DFT results

Task: estimate the DFT (PBEsol) result for BaCa2SeO6 (R-3).
Answer: wavenumber of the lowest-lying optical phonon at the Brillouin zone centre (negative if imaginary) 94.75 1/cm, relative permittivity ε$_r$ (electronic contribution, averaged over directions) 3.903, n$_∞$ (orientational average) 1.976 and birefringence (n$_e$ − n$_o$) -0.016

Task: estimate the DFT (r2SCAN) result for La1 Rh3 Si2 (101) (Imma) (top layer half a layer of Rh, then 2 Si).
Answer: shift of the outer Rh atoms toward the vacuum, relative to the slab midplane -0.31 angstrom

Q: What does hybrid DFT (HSE06) give for the Zr$_{\mathrm{Hf}}$–Y$_{\mathrm{Hf}}$ pair in baddeleyite-type HfO$_2$?
A: The E(0/+) - E$_{VBM}$ is 0.22 eV, the E$_{CBM}$ - E(0/+) is 5.46 eV, the E(−/0) - E$_{VBM}$ is 0.46 eV and the E$_{CBM}$ - E(−/0) is 5.23 eV.

Task: estimate the DFT (r2SCAN) result for Bi1 F5 Mg1 (Immm).
Answer: mean Bader effective charge Q$_B$ of Bi 2.30 e, mean Bader effective charge Q$_B$ of Mg 1.80 e and mean Bader effective charge Q$_B$ of F -0.82 e